We ran SevenNet-l3i5 (machine-learned potential) on Co2 Ge7 Hf4 Ni2 Si1 (Cm, #8) and found that its bulk modulus is 116 GPa.

We ran r²SCAN on Ti3NiO (Cmcm) and found that its bulk modulus is 188 GPa.

We ran PET-OMat-S (machine-learned potential) on Ga1 Nb6 Pd1 (Pm-3, #200) and found that its bulk modulus is 155 GPa.

We ran r²SCAN on Ge1 Sb1 Sc4 Te2 (P2/m, #10) and found that its bulk modulus is 70 GPa.